DFT results

## EuVSi3 (space group P63/mmc)
PBE+U results
unit cell volume (Z = 2): 178.3 Å³
volume per atom: 17.83 Å³

## Cu2CoGeSe4 (space group I-42m)
SevenNet-l3i5 (machine-learned potential) results
unit cell volume: 348.9 Å³
number of formula units Z: 2

## Zn2Sn2AsBiSb2 (space group C2)
SevenNet-l3i5 (machine-learned potential) results
unit cell volume: 507.2 Å³
number of atoms in the cell: 16

## Ba5CaMg4 (space group P4/mmm)
DFT-PBEsol results
unit cell volume: 413.9 Å³
number of atoms in the cell: 10
volume per atom: 41.39 Å³

## Co3NiAg2Al15 (space group Cm)
MACE-MPA-0 (machine-learned potential) results
unit cell volume: 625.6 Å³
number of formula units Z: 2

## PbCoF4 (space group C2/m)
optPBE-vdW results
unit cell volume: 188.8 Å³
number of formula units Z: 2

## AuZn2 (space group Fm-3m)
DFT-PBEsol results
unit cell volume: 214.9 Å³
number of atoms in the cell: 12

## LiMgVF7 (space group C2)
r2SCAN+U results
unit cell volume: 486.0 Å³
number of formula units Z: 4

## Ba2YbTaO6 (space group Fm-3m)
r2SCAN+rVV10 results
unit cell volume (40 atoms): 586.8 Å³

## ReGaSi (space group P4/nmm)
DFT-HSE06 results
unit cell volume (Z = 2): 81.06 Å³

## TaGe (space group P-6m2)
DFT-r2SCAN results
unit cell volume: 33.61 Å³
number of atoms in the cell: 2

## Heusler NbNi2Al
DFT-r2SCAN results
unit cell volume: 210.1 Å³
number of atoms in the cell: 16
volume per atom: 13.13 Å³

## LaSO (space group Cmce)
DFT-PBEsol results
unit cell volume (Z = 8): 453.0 Å³

## TiO2 (space group P6_222)
MACE-MPA-0 (machine-learned potential) results
unit cell volume: 182.1 Å³
number of atoms in the cell: 9

## SrCa2Zn2Si2 (space group R-3m)
r2SCAN+rVV10 results
unit cell volume (hexagonal axes, 21 atoms): 546.4 Å³

## Sr4InGa5Si2 (space group Imm2)
DFT-r2SCAN results
unit cell volume: 617.6 Å³
number of formula units Z: 2